Simulation summary

At the r2SCAN+rVV10 level, non-crystalline Zn0.43In0.3Ga0.27O1.28 (remark: a learned potential made the glass) shows a density of 6.00 g/cm³.
At the HSE level, MnZrNbO6 in P42nm shows a calculated least direct gap of 2.89 eV.